Calculated properties

YIr3B2 (space group P6/mmm); DFT-r2SCAN; elastic stiffness C11 476 GPa; elastic stiffness C12 130 GPa; elastic stiffness C13 206 GPa; elastic stiffness C33 344 GPa; elastic stiffness C44 136 GPa
Co4FeGa3 (space group R-3m, No. 166), nickel-on-cobalt substitution (8-fold site), 1-in-16 replacement; optPBE-vdW; density of states N(E) averaged over approximately EF ± 0.4 eV 0.598 states/eV per atom; spin polarisation in the vicinity of the Fermi level -2.17 %; net spin magnetization integrated over the cell 21.5 Bohr magnetons; max. atomic spin moment ms 2.729 Bohr magnetons
AlBaGe3 (space group I4mm, No. 107); DFT-PBEsol; mass per unit volume 5.61 g/cc; formation energy ΔEcp relative to the most competing phases 25 meV atom⁻¹; N(EF) 0.33 per eV per atom
BaS2Sn (space group P21/m, No. 11); DFT-HSE06; calculated smallest valence-to-conduction band separation at the same k-point 1.38 eV; calculated Eg^SOC 1.30 eV; calculated lowest direct energy gap with spin–orbit effects 1.35 eV [measured: BaS2Sn (monoclinic, P21/c): band gap 2.4 eV]
Co2Si2Tm (space group I4/mmm, No. 139); DFT-r2SCAN; dNN(Co–Si) 2.24 Å; dNN(Tm–Si) 2.97 Å
CdMg5O6 (space group C2/m, No. 12); DFT-r2SCAN; mass per unit volume 4.59 g/cc; formation energy ΔEcp relative to the most competing phases 57 meV atom⁻¹; cohesive energy of the solid 4.86 eV atom⁻¹
theta-NTa; DFT-r2SCAN; average linear thermal expansion coefficient at 300 K 4.2 10⁻⁶/K; mean coefficient of linear thermal expansion from 300 to 1000 K 5.3 10⁻⁶/K; fully quasi-harmonic thermal expansion coefficient at 300 K 4.3 10⁻⁶/K; average Gruneisen parameter at 300 K 1.57; isochoric temperature derivative of pressure at 300 K 4.5 MPa/K; relative volume increase due to zero-point motion 0.49 % of volume [measured: NTa (hcp): linear thermal expansion coefficient 3.6 10⁻⁶/K]
Ni3Cu (space group Imm2); DFT-r2SCAN; Fermi-level density of states 0.81 per eV per atom